Calculated properties

compound; symmetry; system; theory; result
tetragonal perovskite strontium hafnate; -; uniaxially strained by -0.75% along [110]; DFT (r2SCAN); "strain energy 0.741 meV/atom; applied uniaxial stress (σ > 0 for tension) -2.157 GPa"
AlCdGaSSe₃; P1; +2% (001) biaxial strain; SevenNet-0 (machine-learned potential); "strain energy 2.338 meV/atom; half-trace of the in-plane stress tensor (compression negative) 0.713 GPa"